Simulation summary

According to DFT-HSE06, SrAuSi (P-6m2) has a volume of the conventional unit cell (Z = 1) of 73.73 Å³ and a volume per atom of 24.58 Å³.